Calculated properties

According to spin-polarised G0W0@r²SCAN (with PBEsol+U's spin-orbit coupling added), spinel manganous ferrite (space group Fd-3m) (start: r²SCAN) has a CBM spin splitting (G0W0+SOC, r²SCAN starting point) of 2.08 eV and a spin-orbit-corrected offset of the lowest empty d level above E_C in single-shot GW starting from r2SCAN of 0.00 eV.